DFT results

| Crystal | Space group | Case | Functional | Remark | Result |
|---|---|---|---|---|---|
| hexagonal GdNiAl(10-10) surface | P-62m | 5.9 Å film | PBEsol+SOC | - | work function 2.89 eV |
| orthorhombic Na2TlBO3 | Pmmn | - | r2SCAN shifted to the HSE06 gap | - | a-axis refractive index at 589 nm 2.03; RI at 589 nm (along b) 1.97; index of refraction for c-polarized light (589 nm) 1.96 |
| Sr2Cu4ZnGe3 | P-4m2 | - | DFT (r2SCAN) | - | V_zz(Sr) 1.91 ×10²¹ V/m²; EFG asymmetry parameter η at the Sr site 0.11; Sr quadrupolar coupling magnitude 14.1 MHz; highest Sr NQR frequency 2.34 MHz; V_zz(Zn) 2.34 ×10²¹ V/m²; EFG asymmetry parameter η at the Zn site 0.00 |
| triclinic BaMnSn2F8 | P-1 | - | r2SCAN+U+rVV10 | - | number of 5p electrons per barium atom in filled states 5.9; occupied Ba 5p band centre relative to the VBM -11.45 eV; number of 3d electrons per manganese atom in filled states 5.1; occupied Mn 3d band centre relative to the VBM -2.18 eV; number of 5s electrons per tin atom in filled states 1.7; occupied Sn 5s band centre relative to the VBM -3.76 eV |
| rhombohedral Pb3MgSe4 | R-3m | +1.5% uniaxial strain along [1-100] | DFT (PBEsol) | doubtful: the gap is so narrow that the bands may be inverted | CBM effective mass 0.21 m₀ |
| orthorhombic LiGaSeS | I2_12_12_1 | +1.5% biaxial strain in the (001) plane | QSGW | - | theoretical E_gap 4.69 eV |
| tetragonal Ba8Zr3Sb4O24 | I4/mmm | at 600 K | DFT (r2SCAN) | - | cutoff frequency for 50% of the phonon heat transport in 100 nm grains 61 cm-1; cutoff frequency for 90% of the phonon heat transport in 100 nm grains 245 cm-1 |
| Mo2CSi | Imm2 | - | DFT (PBEsol) | - | compression modulus 291 GPa |